{"compound": "MgCd5S4Te2", "space_group": "No. 156", "method": "M06-SX", "volume of the unit cell [Å³]": 333.3, "number of formula units Z": 1}
{"compound": "InAuTl2Br6", "space_group": "No. 1", "method": "r2SCAN+rVV10", "conventional cell volume (Z = 1) [Å³]": 309.3, "volume per atom [Å³]": 30.93}
{"compound": "HfZrW4", "space_group": "F-43m", "method": "TPSS", "unit-cell volume (24 atoms) [Å³]": 440.4, "volume per atom [Å³]": 18.35}
{"compound": "CuNi2Ir3", "space_group": "No. 99", "method": "PET-OMat-S (machine-learned potential)", "unit-cell volume [Å³]": 77.86, "number of atoms in the cell": 6}
{"compound": "Ga2Cd3MgCa6", "space_group": "No. 107", "method": "r2SCAN+D3(BJ)", "unit cell volume [Å³]": 631.2, "number of formula units Z": 2}
{"compound": "CdCa2Ge", "space_group": "No. 69", "method": "PBE", "cell volume V (Z = 8) [Å³]": 825.4}
{"compound": "L12 Al3Li", "method": "r²SCAN", "conventional cell volume (Z = 1) [Å³]": 64.04, "volume per atom [Å³]": 16.01}
{"compound": "TiZnK2O4", "space_group": "No. 29", "method": "HSE06", "unit-cell volume (Z = 8) [Å³]": 1029, "volume per atom [Å³]": 16.08}
{"compound": "LiBe2(BO3)F2", "space_group": "P21", "method": "r²SCAN", "unit cell volume [Å³]": 182.7, "number of formula units Z": 2}
{"compound": "TaLuRa2O6", "space_group": "No. 225", "method": "r²SCAN", "unit cell volume (Z = 4) [Å³]": 607.6}
{"compound": "BAl6P6As", "space_group": "No. 160", "method": "PET-OMAD-S (machine-learned potential)", "cell volume (hexagonal axes, Z = 3) [Å³]": 819.5}
{"compound": "TiZrHfSiO8", "space_group": "No. 82", "method": "PBEsol", "unit cell volume (24 atoms) [Å³]": 244.2}
{"compound": "Sc2SbSe", "space_group": "No. 166", "method": "r²SCAN", "volume of the conventional unit cell (hexagonal axes, Z = 3) [Å³]": 274.2}
{"compound": "Al2ScN3", "space_group": "No. 36", "method": "PBEsol", "unit-cell volume [Å³]": 274.7, "number of atoms in the cell": 24}
{"compound": "LaNaGeO4", "space_group": "No. 129", "method": "PET-OMat-S (machine-learned potential)", "unit cell volume [Å³]": 183.0, "number of atoms in the cell": 14}
{"compound": "Al3N2As", "space_group": "No. 186", "method": "PET-OMAD-S (machine-learned potential)", "volume of the unit cell [Å³]": 165.0, "number of formula units Z": 2}
{"compound": "BiHgNb5Ta", "space_group": "No. 63", "method": "r²SCAN", "cell volume V [Å³]": 658.2, "number of atoms in the cell": 32}
{"compound": "cubic double perovskite AlSr2SbO6", "method": "r²SCAN", "cell volume V [Å³]": 469.2, "number of atoms in the cell": 40}
{"compound": "W3MoTa", "space_group": "No. 107", "method": "PBEsol", "unit cell volume (10 atoms) [Å³]": 159.6}
{"compound": "Ni2PtRuSi4", "space_group": "No. 6", "method": "PBEsol", "unit cell volume [Å³]": 104.2, "number of atoms in the cell": 8}
{"compound": "Ti2SrPbO6", "space_group": "No. 225", "method": "r²SCAN", "unit cell volume [Å³]": 484.5, "number of atoms in the cell": 40}
{"compound": "NiCsCl3", "space_group": "No. 194", "method": "r2SCAN+U", "cell volume [Å³]": 270.8, "number of formula units Z": 2, "volume per atom [Å³]": 27.08}
{"compound": "Al4AuCu", "space_group": "No. 123", "method": "r²SCAN", "volume of the unit cell [Å³]": 101.6, "number of atoms in the cell": 6}
{"compound": "AlPdMg2", "space_group": "No. 194", "method": "HSE06", "unit-cell volume (8 atoms) [Å³]": 144.2}